rVV10 predicts that Fe1 H1 Hf1 in Pmma (remark: another spin order may be lower) has a magnetic moment of 0.97 μB/formula unit. DFT-r2SCAN predicts that O3 S1 Y2 Zn1 in P6<sub>3</sub>mc has a magnetic moment of 0.00 μB/formula unit. r²SCAN+U+rVV10 gives Br6 Sn1 V2 in C2/m a magnetic moment of 0.00 μB/formula unit. DFT-r2SCAN predicts that Cu1 Rb1 Te3 Ti1 in C222<sub>1</sub> has a magnetic moment of 0.00 μB/formula unit. r²SCAN+U predicts that high-temperature trivanadium pentoxide in C2/c has a magnetic moment of 0.00 μB/formula unit. r²SCAN+rVV10 gives NaErMgCl6 in Fdd2 (remark: 4f moments left out) a magnetic moment of 0.00 μB/formula unit. DFT-r2SCAN gives Hf2 N4 V1 in P6<sub>3</sub>/mmc (remark: the magnetic order is undecided) a magnetic moment of 0.98 μB/formula unit. HSE12s gives Hf4Fe3Co in P4/mmm (remark: another spin order may be lower) a magnetic moment of 6.39 μB/formula unit. DFT-r2SCAN predicts that Pt12 Zr1 in I4/mmm has a magnetic moment of 0.00 μB/formula unit. DFT-r2SCAN predicts that BaLa3Ga5Al in Amm2 has a magnetic moment of 0.00 μB/formula unit. r²SCAN+U+rVV10 predicts that Br1 Co1 K3 O3 in P6<sub>3</sub>/m (remark: the magnetic order is undecided) has a magnetic moment of 1.00 μB/formula unit. DFT-r2SCAN predicts that N1 Sc4 Sn2 in I4/mmm (remark: the magnetic order is undecided) has a magnetic moment of 0.62 μB/formula unit. r²SCAN+rVV10 predicts that La2 Ni1 S4 in Fmmm has a magnetic moment of 0.00 μB/formula unit. DFT-r2SCAN gives RbK3V2O6 in P63/mcm (remark: another spin order may be lower) a magnetic moment of 2.00 μB/formula unit. DFT-r2SCAN gives zircon thorium germanate a magnetic moment of 0.00 μB/formula unit. DFT-r2SCAN gives As3 Ba1 Co5 in Cmcm a magnetic moment of 0.00 μB/formula unit. optB86b-vdW predicts that B1 Cl2 Zr2 in P-3m1 has a magnetic moment of 0.00 μB/formula unit. r²SCAN+rVV10 predicts that Ag2SrSnSe4 in I222 has a magnetic moment of 0.00 μB/formula unit. DFT-r2SCAN gives N6 Sc1 Y5 in C2/m a magnetic moment of 0.00 μB/formula unit. DFT-r2SCAN gives Fe2 O7 Rb2 Zn4 in P4<sub>2</sub>/mnm a magnetic moment of 0.00 μB/formula unit. DFT-r2SCAN gives Br4 Cs2 F2 Mn1 in I4/mmm (remark: another spin order may be lower) a magnetic moment of 3.00 μB/formula unit. DFT-r2SCAN gives Al4 Ba1 Cu1 Ge2 in P4/mmm a magnetic moment of 0.00 μB/formula unit. DFT-r2SCAN gives Ir2VGa in Fm-3m a magnetic moment of 0.00 μB/formula unit. DFT-r2SCAN predicts that β-brass (CuZn) has a magnetic moment of 0.00 μB/formula unit.